First-principles data

Calculations on TiZn [P4/mmm] with DFT-PBEsol yield a magnetic moment of 0.00 μB per formula unit.
With r²SCAN+rVV10, we obtain for GeTe$_2$Y$_3$ [Immm] a magnetic moment of 0.00 μB per formula unit.
Calculations on CaNi$_4$Sb$_{12}$ [Im$\bar{3}$] with DFT-PBE yield a magnetic moment of 0.00 μB per formula unit.
With r²SCAN+rVV10, we obtain for BaCu$_2$GeSe$_4$ [P3$_1$21] a magnetic moment of 0.00 μB per formula unit.
Calculations on GeO$_6$RuTi [C222$_1$] with DFT-r2SCAN (remark: the magnetic order is undecided) yield a magnetic moment of 0.00 μB per formula unit.
With DFT-PBE, we obtain for Gd3CHSe2 [P63/mmc] a magnetic moment of 7.0 μB per formula unit.
With DFT-r2SCAN, we obtain for NaO$_6$OsRb$_2$ [Fmm2] a magnetic moment of 1.0 μB per formula unit.
Calculations on Cd$_3$CoMg$_2$ [R$\bar{3}$m] with HSE03 (remark: another spin order may be lower) yield a magnetic moment of 1.87 μB per formula unit.